Calculated properties

RhPTe in Pca21 | r²SCAN | cell volume V (12 atoms) 224.3 Å³
CGeSi3 in Imm2 | PET-MAD-S 1.6 (machine-learned potential) | unit cell volume (Z = 4) 317.2 Å³